DFT results

formula; space group; theory; remark; absorption onset (α = 1 μm⁻¹) [eV]
orthorhombic GaLiSb4; No. 22; r2SCAN+rVV10 with independent particles and G0W0's gap, where absorption reaches 1 per μm; by direct transitions alone, 0.26 eV above the indirect gap; 1.12